Calculations on ZnSnSbP in Cc with r2SCAN yield a cell volume V (Z = 4) of 426.8 Å³ and a volume per atom of 26.68 Å³.
Calculations on Pd2NiSn4 in C2/m, No. 12 with PBEsol yield a cell volume V (14 atoms) of 275.4 Å³.
With r2SCAN+U+rVV10, we obtain for MnAs2O4 in P21/c, No. 14 a cell volume V of 419.4 Å³ and a number of atoms in the cell of 28.
Calculations on RbLiSnCl4 in P21/m, No. 11 with r2SCAN+rVV10 yield a cell volume V of 385.7 Å³ and a number of formula units Z of 2.
With r2SCAN, we obtain for α-Zr5Si4 a cell volume V (36 atoms) of 666.0 Å³.
Calculations on MgZn2Al3 in Cmmm with PBEsol+D3(BJ) yield a cell volume V of 188.1 Å³ and a number of atoms in the cell of 12.
Calculations on chalcopyrite AgGaTe2 with PET-OMAD-S (machine-learned potential) yield a cell volume V of 480.1 Å³ and a number of formula units Z of 4.
With PBEsol, we obtain for ZrSi4C5 in P3m1 a cell volume V (10 atoms) of 114.0 Å³.
Calculations on MnCu4In in P63mc, No. 186 with r2SCAN yield a cell volume V (12 atoms) of 164.6 Å³.
With revPBE, we obtain for cubic Cs2SnBr6 a cell volume V (36 atoms) of 1635 Å³.
Calculations on diamond-cubic Ge with r2SCAN yield a cell volume V of 183.0 Å³, a number of atoms in the cell of 8 and a volume per atom of 22.87 Å³.
With r2SCAN+rVV10, we obtain for ScCrN2 in C2/c, No. 15 a cell volume V of 319.4 Å³, a number of formula units Z of 8 and a volume per atom of 9.980 Å³.
Calculations on AgAlTe2 in P42/m, No. 84 with MACE-MPA-0 (machine-learned potential) yield a cell volume V (8 atoms) of 305.7 Å³.
With PET-OMat-S (machine-learned potential), we obtain for Ti3Se4 in C2/m, No. 12 a cell volume V (14 atoms) of 277.6 Å³.
With r2SCAN, we obtain for TaNbC in Pmc21 a cell volume V (Z = 4) of 167.1 Å³.
With r2SCAN, we obtain for Sc2TcCu in Pmma, No. 51 a cell volume V of 135.8 Å³ and a number of atoms in the cell of 8.
With PBEsol, we obtain for Zn4Se3S in P-43m a cell volume V of 177.4 Å³ and a number of formula units Z of 1.
Calculations on MgZnO2 in P3m1, No. 156 with SevenNet-l3i5+D3(BJ) (machine-learned potential) yield a cell volume V of 48.13 Å³ and a number of formula units Z of 1.
With PBE+rVV10L, we obtain for W2MoSi6 in Fmmm, No. 69 a cell volume V (Z = 4) of 489.0 Å³ and a volume per atom of 13.58 Å³.
With r2SCAN, we obtain for FePTe in P21/c, No. 14 a cell volume V (12 atoms) of 198.9 Å³.
Calculations on CoF4 in R-3, No. 148 with r2SCAN+U yield a cell volume V (hexagonal axes) of 585.9 Å³, a number of atoms in the cell of 45 and a volume per atom of 13.02 Å³.
Calculations on TaMoCN in Imm2, No. 44 with MACE-MPA-0 (machine-learned potential) yield a cell volume V of 85.07 Å³ and a number of atoms in the cell of 8.
Calculations on Th2TiO6 in P212121, No. 19 with r2SCAN+U yield a cell volume V (36 atoms) of 501.8 Å³ and a volume per atom of 13.94 Å³.
With r2SCAN+rVV10, we obtain for AmI2 in P21/c, No. 14 a cell volume V of 467.6 Å³ and a number of formula units Z of 4.
With r2SCAN, we obtain for Ti2Pt3AuAl14 in Amm2, No. 38 a cell volume V of 666.4 Å³ and a number of atoms in the cell of 40.
With rev-vdW-DF2, we obtain for ZrPd3 in Pm-3m, No. 221 a cell volume V (Z = 1) of 64.28 Å³.
Calculations on WReS3Te in P3m1 with HSE06+D3(BJ) yield a cell volume V of 107.0 Å³ and a number of formula units Z of 1.
Calculations on Pt2NiSn in P4/mmm, No. 123 with r2SCAN yield a cell volume V (Z = 1) of 60.79 Å³.
With r2SCAN, we obtain for Ti2WPd in Fm-3m, No. 225 a cell volume V of 247.7 Å³, a number of formula units Z of 4 and a volume per atom of 15.48 Å³.
With r2SCAN, we obtain for Y3SeS2F3 in R32 a cell volume V (hexagonal axes, Z = 3) of 468.2 Å³.
With PBEsol, we obtain for GaGeSbTe4 in I-4m2 a cell volume V of 398.9 Å³ and a number of formula units Z of 2.
With PBEsol, we obtain for TaMo3 in R-3m, No. 166 a cell volume V (hexagonal axes) of 190.1 Å³ and a number of atoms in the cell of 12.